DFT results

| crystal | method | second-order elastic constant C11 [GPa] | second-order elastic constant C12 [GPa] | second-order elastic constant C44 [GPa] |
|---|---|---|---|---|
| Ca3In2Si3O12 garnet | r2SCAN | 257 | 86.1 | 62.7 |